Calculated properties

KAgFe2I8 (space group P-3) by r2SCAN+U+rVV10 -> unit cell volume 459.8 Å³, number of atoms in the cell 12, volume per atom 38.32 Å³